Simulation summary

[DFT (r2SCAN)] TaRu2P (Cmcm, orthorhombic): 5d-projected local density of states at the Fermi level per eV per tantalum atom = 0.21, 4d-projected local density of states at the Fermi level per eV per ruthenium atom = 0.55, 3p-projected local density of states at the Fermi level per eV per phosphorus atom = 0.049